Simulation summary

Ti2TaVO8 (Cmm2); DFT-PBEsol; unit cell volume (24 atoms): 252.9 Å³; volume per atom: 10.54 Å³
Sc6Fe16Ga7Si (Fm-3m); DFT-r2SCAN; unit cell volume: 1772 Å³; number of atoms in the cell: 120; volume per atom: 14.77 Å³
CoY (Cmcm, No. 63); PET-OMAD-S (machine-learned potential); unit cell volume: 153.8 Å³; number of formula units Z: 4
Al$_2$SeS (R3m, No. 160); PBE+D3; cell volume V (hexagonal axes, 12 atoms): 280.8 Å³; volume per atom: 23.40 Å³
Sc$_2$Y (R$\bar{3}$m, No. 166); DFT-r2SCAN; cell volume V (hexagonal axes, Z = 3): 248.1 Å³; volume per atom: 27.57 Å³
GaCuHf$_2$ (Fm$\bar{3}$m, No. 225); DFT-r2SCAN; cell volume V (Z = 4): 276.8 Å³; volume per atom: 17.30 Å³
Li2Ta2SeTe3 (P3m1); MACE-MPA-0 (machine-learned potential); unit cell volume: 171.7 Å³; number of formula units Z: 1
ZrScPSe (R3m, No. 160); LAK; cell volume V (hexagonal axes): 243.6 Å³; number of atoms in the cell: 12
YAuO3 (R32); MACE-MPA-0 (machine-learned potential); unit cell volume (hexagonal axes, 30 atoms): 432.0 Å³
CdTl$_2$Se$_2$ (Ibam, No. 72); HSE06+D3; unit cell volume (20 atoms): 589.0 Å³
NbTa7Mo (Imm2); SevenNet-l3i5 (machine-learned potential); unit cell volume: 324.4 Å³; number of formula units Z: 2
TaPdTe3S (P3m1); r2SCAN+D3(BJ); volume of the unit cell: 147.0 Å³; number of atoms in the cell: 6
AuCuCa (Pnma, No. 62); DFT-r2SCAN; unit cell volume: 240.8 Å³; number of formula units Z: 4
Li$_2$ClF (P4/mmm, No. 123); DFT (LDA); volume of the conventional unit cell (Z = 1): 47.66 Å³
tI-Sn$_5$ZnNa$_2$; DFT-PBE; unit cell volume (32 atoms): 951.7 Å³
HgCd$_3$Te$_4$ (P$\bar{4}$3m, No. 215); PET-MAD-S 1.6 (machine-learned potential); unit cell volume: 282.3 Å³; number of atoms in the cell: 8
Ga$_{16}$Co$_3$Y$_4$ (P4/mmm, No. 123); DFT-r2SCAN; volume of the unit cell: 393.8 Å³; number of formula units Z: 1
Al$_2$Cd$_2$CaSe$_6$ (P1, No. 1); PET-OMAD-S (machine-learned potential); cell volume V (Z = 1): 308.2 Å³; volume per atom: 28.02 Å³
Hg2Zn5S4Se3 (R3m); PET-OMAD-S (machine-learned potential); unit-cell volume (hexagonal axes, 42 atoms): 931.4 Å³
CdRbSbCl$_6$ (P312, No. 149); MACE-MPA-0 (machine-learned potential); unit cell volume (9 atoms): 314.7 Å³
GaIn$_2$Hf$_3$ (P2$_1$, No. 4); DFT-r2SCAN; unit cell volume: 494.6 Å³; number of atoms in the cell: 24
NbMn$_3$Li$_2$O$_8$ (C2/m, No. 12); vdW-DF; volume of the unit cell: 321.1 Å³; number of atoms in the cell: 28
InZnZr (Amm2, No. 38); DFT-r2SCAN; unit cell volume: 236.2 Å³; number of atoms in the cell: 12
NiCuO$_2$ (P$\bar{4}$m2, No. 115); PET-OMat-S (machine-learned potential); cell volume: 86.66 Å³; number of atoms in the cell: 8; volume per atom: 10.83 Å³
HgBiS$_2$Cl (P2$_1$/m, No. 11); DFT (LDA); cell volume (10 atoms): 247.8 Å³
Cu2TeI5Br (P1); HSE06+D3(BJ); unit cell volume (9 atoms): 286.7 Å³; volume per atom: 31.85 Å³
Zn$_3$Hg$_2$Te$_5$ (C2, No. 5); DFT-r2SCAN; unit cell volume (20 atoms): 621.6 Å³
PtNa$_4$O$_4$ (I4/m, No. 87); r2SCAN+rVV10; unit cell volume: 230.6 Å³; number of formula units Z: 2
CGe2Si5 (Pmm2); DFT-PBEsol; cell volume V (Z = 1): 141.8 Å³
Sr$_3$Ga$_3$Ge$_2$TaO$_{14}$ (P321, No. 150); DFT-r2SCAN; volume of the unit cell: 313.3 Å³; number of atoms in the cell: 23
BeMgSn2As4 (I-4); PET-OMat-S+D3(BJ) (machine-learned potential); volume of the conventional unit cell: 391.8 Å³; number of formula units Z: 2
WMoTe$_4$ (C2/m, No. 12); rev-vdW-DF2; unit cell volume: 609.9 Å³; number of formula units Z: 4